1. C2TaTi (P4/mmm, tetragonal): r²SCAN magnetic moment 0.00 μB per formula unit
2. Fe2Ni2PdPt (P4/mmm, tetragonal): r2SCAN+SOC (remark: another spin order may be lower) magnetic moment per formula unit 8.24 μB
3. As2BaGeMg4 (R-3m, rhombohedral): r2SCAN+rVV10 total spin moment per formula unit 0.00 μB
4. B4Mo3Ta2 (P-6m2, hexagonal): GGA-PBE magnetic moment per formula unit 0.00 μB
5. Ir2Sc7Te2 (Imm2, orthorhombic): r²SCAN magnetic moment 0.00 μB per formula unit
6. BeCu2SiTe4 (I-4, tetragonal): HSE total magnetic moment 0.00 μB per formula unit
7. Co2F12Sr2V (P-1, triclinic): PBE+U (remark: another spin order may be lower) net moment per formula unit 5.00 μB
8. AgHoTe2 (P-421m, tetragonal): HSE (remark: 4f moments left out) net moment 0.00 μB/formula unit
9. AgPS (Pnma, orthorhombic): r2SCAN+U net magnetic moment 0.00 μB/formula unit
10. Ga3MnSr (Pm-3m, cubic): r²SCAN total magnetic moment per formula unit 0.00 μB
11. InNbTe3 (P3, trigonal): r2SCAN+rVV10 (remark: the magnetic order is undecided) magnetic moment 0.33 μB/formula unit
12. CoCu (C2/m, monoclinic): AM05 (remark: another spin order may be lower) magnetic moment per formula unit 1.53 μB